Ca₂CuIn₈ [P4/mmm]; r²SCAN; 3d-projected local density of states at the Fermi level per eV per calcium atom 0.39; 3d-projected local density of states at the Fermi level per eV per copper atom 0.12; 5s-projected local density of states at the Fermi level per eV per indium atom 0.096; 5p-projected local density of states at the Fermi level per eV per indium atom 0.32
AuBiSr [P6₃/mmc]; r2SCAN+rVV10; 4d-projected local density of states at the Fermi level per eV per strontium atom 0.022; 5d-projected local density of states at the Fermi level per eV per gold atom 0.012; 6s-projected local density of states at the Fermi level per eV per bismuth atom 0.005; 6p-projected local density of states at the Fermi level per eV per bismuth atom 0.047
Al₄GePt₃Sr₂ [P4̄m2]; r²SCAN; 4d-projected local density of states at the Fermi level per eV per strontium atom 0.54; 5d-projected local density of states at the Fermi level per eV per platinum atom 0.25; 3p-projected local density of states at the Fermi level per eV per aluminum atom 0.53; 4s-projected local density of states at the Fermi level per eV per germanium atom 0.054; 4p-projected local density of states at the Fermi level per eV per germanium atom 0.22
Ca₂O₃Sc [Immm]; r²SCAN; 3d-projected local density of states at the Fermi level per eV per calcium atom 0.27; 3d-projected local density of states at the Fermi level per eV per scandium atom 0.98; 2p-projected local density of states at the Fermi level per eV per oxygen atom 0.038
CaGe₂Pd₂ [P4/nmm]; r²SCAN; 3d-projected local density of states at the Fermi level per eV per calcium atom 0.36; 4d-projected local density of states at the Fermi level per eV per palladium atom 0.29; 4s-projected local density of states at the Fermi level per eV per germanium atom 0.060; 4p-projected local density of states at the Fermi level per eV per germanium atom 0.50
La₂SrZn₆ [P6/mmm]; r²SCAN; 4d-projected local density of states at the Fermi level per eV per strontium atom 0.89; 5d-projected local density of states at the Fermi level per eV per lanthanum atom 1.56; 4f-projected local density of states at the Fermi level per eV per lanthanum atom 0.16; 3d-projected local density of states at the Fermi level per eV per zinc atom 0.009
GaTi₅Zn₄ [P4/mmm]; r²SCAN; 3d-projected local density of states at the Fermi level per eV per titanium atom 0.74; 3d-projected local density of states at the Fermi level per eV per zinc atom 0.014; 4s-projected local density of states at the Fermi level per eV per gallium atom 0.013; 4p-projected local density of states at the Fermi level per eV per gallium atom 0.14
GaHfPdPt [F4̄3m]; r²SCAN; 5d-projected local density of states at the Fermi level per eV per hafnium atom 0.69; 4d-projected local density of states at the Fermi level per eV per palladium atom 0.33; 5d-projected local density of states at the Fermi level per eV per platinum atom 0.29; 4s-projected local density of states at the Fermi level per eV per gallium atom 0.041; 4p-projected local density of states at the Fermi level per eV per gallium atom 0.38
AgCoLa₃ [Pnma]; r²SCAN; 5d-projected local density of states at the Fermi level per eV per lanthanum atom 0.86; 4f-projected local density of states at the Fermi level per eV per lanthanum atom 0.083; 3d-projected local density of states at the Fermi level per eV per cobalt atom 0.34; 4d-projected local density of states at the Fermi level per eV per silver atom 0.039
ScMn2Al [P4mm]; r²SCAN; 3d-projected local density of states at the Fermi level per eV per scandium atom 0.37; 3d-projected local density of states at the Fermi level per eV per manganese atom 0.41; 3p-projected local density of states at the Fermi level per eV per aluminum atom 0.24
Au₅Mg₄Mn [P4/mmm]; r²SCAN; 3d-projected local density of states at the Fermi level per eV per manganese atom 0.33; 5d-projected local density of states at the Fermi level per eV per gold atom 0.049
Au₄Zn₃ [R3̄m]; r²SCAN; 5d-projected local density of states at the Fermi level per eV per gold atom 0.067; 3d-projected local density of states at the Fermi level per eV per zinc atom 0.006